Within r2SCAN, Sr2Ni5Zn12 [R-3m, No. 166] is found to have an E_above_hull of 42 meV atom⁻¹, a cohesive energy E_c of 2.56 eV/atom, a density of states at the Fermi level of 0.47 per eV per atom, a γ_band of 21.1 mJ/(mol K²) and a crystal density of 7.19 g/cm³.
Zr2AuGa3 [Fmmm] was studied in r2SCAN, where its E_above_hull equals 61 meV atom⁻¹, its cohesive energy E_c equals 4.49 eV/atom, its density of states at the Fermi level equals 0.35 per eV per atom, its γ_band equals 4.86 mJ/(mol K²), its crystal density equals 9.11 g/cm³ and its ΔE_f with SOC equals -0.612 eV/atom.
ordered LaMg0.5Zn1.5Cu2 [P-4m2, No. 115] was studied in r2SCAN, where its E_above_hull equals 67 meV atom⁻¹, its cohesive energy E_c equals 3.16 eV/atom, its density of states at the Fermi level equals 0.71 per eV per atom, its γ_band equals 8.35 mJ/(mol K²) and its crystal density equals 6.63 g/cm³.
ScZnAl [Immm, No. 71] was studied in r2SCAN, where its E_above_hull equals 22 meV atom⁻¹, its cohesive energy E_c equals 3.50 eV/atom, its density of states at the Fermi level equals 0.57 per eV per atom, its γ_band equals 3.99 mJ/(mol K²) and its crystal density equals 4.29 g/cm³.
Within r2SCAN, FeNi2Rh3 [Cmmm, No. 65] is found to have an E_above_hull of 60 meV atom⁻¹, a cohesive energy E_c of 5.08 eV/atom, a density of states at the Fermi level of 0.83 per eV per atom, a γ_band of 11.70 mJ/(mol K²) and a crystal density of 10.49 g/cm³.
Within r2SCAN, Y2RuIrZn [Imm2, No. 44] is found to have an E_above_hull of 4 meV atom⁻¹, a cohesive energy E_c of 5.23 eV/atom, a density of states at the Fermi level of 0.59 per eV per atom, a γ_band of 6.95 mJ/(mol K²), a crystal density of 8.95 g/cm³ and a ΔE_f with SOC of -0.600 eV/atom.
Within r2SCAN, La2MgNi16 [R3m, No. 160] is found to have an E_above_hull of 30 meV atom⁻¹, a cohesive energy E_c of 4.57 eV/atom, a density of states at the Fermi level of 1.03 per eV per atom, a γ_band of 46.2 mJ/(mol K²) and a crystal density of 8.36 g/cm³.
MgPd5Pt6 [Immm, No. 71] was studied in r2SCAN, where its E_above_hull equals 22 meV atom⁻¹, its cohesive energy E_c equals 4.91 eV/atom, its density of states at the Fermi level equals 1.49 per eV per atom, its γ_band equals 42.1 mJ/(mol K²), its crystal density equals 15.83 g/cm³ and its ΔE_f with SOC equals -0.218 eV/atom.
Ag2MgInTe4 [I-4, No. 82] was studied in r2SCAN+rVV10, where its E_above_hull equals 77 meV atom⁻¹, its cohesive energy E_c equals 2.97 eV/atom, its density of states at the Fermi level equals 0.59 per eV per atom, its γ_band equals 11.12 mJ/(mol K²), its crystal density equals 5.50 g/cm³ and its ΔE_f with SOC equals -0.365 eV/atom.
Within r2SCAN, Sc2Mg3 [R-3m, No. 166] is found to have an E_above_hull of 67 meV atom⁻¹, a cohesive energy E_c of 2.61 eV/atom, a density of states at the Fermi level of 0.66 per eV per atom, a γ_band of 7.80 mJ/(mol K²) and a crystal density of 2.27 g/cm³.
Within r2SCAN, La2Au2Zn15 [R-3m, No. 166] is found to have an E_above_hull of 13 meV atom⁻¹, a cohesive energy E_c of 2.27 eV/atom, a density of states at the Fermi level of 0.34 per eV per atom, a γ_band of 15.2 mJ/(mol K²), a crystal density of 8.68 g/cm³ and a ΔE_f with SOC of -0.343 eV/atom.
ZrPt2Zn2 [I4/mmm] was studied in r2SCAN, where its E_above_hull equals 80 meV atom⁻¹, its cohesive energy E_c equals 4.74 eV/atom, its density of states at the Fermi level equals 0.41 per eV per atom, its γ_band equals 4.80 mJ/(mol K²), its crystal density equals 12.12 g/cm³ and its ΔE_f with SOC equals -0.724 eV/atom.
LaMgZn [Pmma, No. 51] was studied in r2SCAN, where its E_above_hull equals 69 meV atom⁻¹, its cohesive energy E_c equals 2.59 eV/atom, its density of states at the Fermi level equals 0.72 per eV per atom, its γ_band equals 5.07 mJ/(mol K²) and its crystal density equals 4.98 g/cm³.
Within r2SCAN+rVV10, Ni5IrSe12 [C2/m, No. 12] is found to have an E_above_hull of 18 meV atom⁻¹, a cohesive energy E_c of 3.93 eV/atom, a density of states at the Fermi level of 0.21 per eV per atom, a γ_band of 9.2 mJ/(mol K²), a crystal density of 6.92 g/cm³ and a ΔE_f with SOC of -0.340 eV/atom.
LaPtAu11 [C2/m] was studied in r2SCAN, where its E_above_hull equals 32 meV atom⁻¹, its cohesive energy E_c equals 3.90 eV/atom, its density of states at the Fermi level equals 0.28 per eV per atom, its γ_band equals 8.7 mJ/(mol K²), its crystal density equals 16.68 g/cm³ and its ΔE_f with SOC equals -0.261 eV/atom.
Within r2SCAN, Mn16SiC4 [C2/m, No. 12] is found to have an E_above_hull of 54 meV atom⁻¹, a cohesive energy E_c of 4.19 eV/atom, a density of states at the Fermi level of 0.39 per eV per atom, a γ_band of 19.1 mJ/(mol K²) and a crystal density of 6.66 g/cm³.